DFT results

According to DFT-r2SCAN, GaAl7O12 [R-3] has an E_above_hull of 8 meV atom⁻¹, a cohesive energy per atom of 6.25 eV atom⁻¹ and a density of 4.33 g/cm^3. At the OFR2 level, MgCa2BaO [P4/mmm] (cell parameters taken from BaSr2MgO) shows an electronic DOS in a window of about ±0.2 eV centered on the Fermi energy of 0.652 states/eV per atom. According to r2SCAN+DMFT at 600 K with no U on the anions, Ir2YO6 [P-31m] (remark: as a metal, which may be false) has an optical spectral weight ratio SW_DMFT/SW_band (0.5 eV cutoff) of 94 %, a visible light transmittance of a 10 nm film (DMFT) of 86.7 %, an α_sol (flat metal surface, DMFT) of 71 %, a DMFT absorption coefficient at 633 nm of 4.5 per μm, a 633 nm optical reflectivity within DMFT of 7 % and an energy gap of the paramagnetic phase in the DMFT optical-response calculation of 0.0 eV. At the DFT-HSE06 level, C13H14O5 [P21] shows a calculated minimum direct band gap of 5.36 eV and a calculated band gap in the presence of spin-orbit coupling of 5.28 eV.